At the r2SCAN meta-GGA level, tetragonal CaMg2MnS4 [I4/mmm, tetragonal] shows a computed least direct gap slope with log volume of 2.81 eV, a log moment slope with log volume of 0.13 and a hydrostatic bulk modulus of 74.1 GPa.
At the r2SCAN meta-GGA level, hexagonal Pb7Cl2F12 [P-6, hexagonal] shows a computed least direct gap slope with log volume of 2.84 eV and a hydrostatic bulk modulus of 53.9 GPa.
At the r2SCAN meta-GGA level, orthorhombic RuSi2 [Cmce, orthorhombic] shows a computed least direct gap slope with log volume of -1.07 eV and a hydrostatic bulk modulus of 200 GPa.
At the r2SCAN meta-GGA level, monoclinic Ba2CuPO [P21/m, monoclinic] shows a computed least direct gap slope with log volume of 1.37 eV and a hydrostatic bulk modulus of 53.3 GPa.